| Compound | Space group | Method | Result |
|---|---|---|---|
| monoclinic ordered ScZr0.5Ti0.5N2 | #10 | DFT (r2SCAN) | L* value 53; CIELAB red-green coordinate a* 36; yellowness (b*) 9; chroma (C*ab) 38 |
| orthorhombic Ni4YGe | #65 | PET-OMat-S (machine-learned potential) | shear modulus (VRH average) 62.25 GPa; Young's modulus (Voigt–Reuss–Hill average) 163.0 GPa; isotropic Poisson ratio (VRH) 0.309; polycrystalline longitudinal elastic wave velocity vl 5.374 km/s; speed of sound (shear waves, polycrystal) 2.822 km/s; Debye temperature ΘD from the average sound velocity 389.6 K |
| monoclinic Au4HfMg | #12 | DFT (r2SCAN) | bare plasma frequency ωpl 4.52 eV; RMS Fermi velocity 6.84 ×10⁵ m/s; ρλ 17.7 ×10⁻¹⁶ Ω m²; minimum unscreened plasma frequency 3.51 eV; largest intraband plasma frequency 5.09 eV; ρλ product along the best axis 13.4 ×10⁻¹⁶ Ω m² |
| rhombohedral Mn4TaSc | #160 | DFT (r2SCAN) | magnetization M 0.7 Bohr magnetons per atom |